Formula; Symmetry; Theory; Formation energy [eV per atom]; lab value
CoVSe4; #31; r²SCAN+rVV10; -0.6; -
Sc4GaTe3; P2/c; r²SCAN+rVV10; -1.2; -
WCl4; C2/m; r²SCAN, corrected for spin-orbit coupling; -1.0; formation enthalpy = -443 kJ/mol, or -0.918 eV/atom (298 K)
Pb3SrTa2O9; #164; MACE-MPA-0 (machine-learned potential); -2.3; -
K7O2I3; #65; r²SCAN+rVV10; -1.5; -
Li4CuNpO6; #5; DFT (r2SCAN); -2.3; -
NaC2Se2; C2/m; DFT (r2SCAN); 0.0; -
Ni20Ga3B6; #225; DFT (r2SCAN); -0.3; -
Pu2PON; #156; DFT (r2SCAN); -2.1; -
PuH2CP2O6; #12; DFT (r2SCAN); -2.1; -
Mg16PdAl12; R3m; DFT (r2SCAN); -0.1; -
LaYGa2; #38; optPBE-vdW; -0.6; -